Simulation summary

compound, space group, theory, volume of the conventional unit cell [Å³], number of formula units Z
ZrAu5Sb, P4/mmm, PBEsol, 139.4, 1